Calculated properties

hexagonal ZrP in P63/mmc, hexagonal by DFT (r2SCAN) → nearest-neighbour bond length d(Zr–P) 2.59 Å
(101)-oriented monoclinic InGa2N3 surface in Cm, monoclinic by r2SCAN+rVV10 → surface energy γ 1.80 J/m^2
tetragonal Na2FeF6 in I4/mmm, tetragonal by r2SCAN+U → mean Bader effective charge Q_B of Na 0.93 e, mean Bader effective charge Q_B of Fe 2.20 e, mean Bader effective charge Q_B of F -0.68 e
orthorhombic K3Zn3As2P in Cmcm, orthorhombic by DFT (r2SCAN) → D_calc 3.58 g/cm³, E_hull (compound itself excluded from the hull) 0 meV per atom, atomisation energy per atom 2.39 eV/atom